DFT results

With HSE06, we obtain for Sr₂La₃Co₄FeO₁₅ in R3m a calculated Eg (one spin channel) of 2.81 eV. Calculations on K₂AuTeO₆ in C2/m with HSE06 yield a calculated Eg (one spin channel) of 3.64 eV.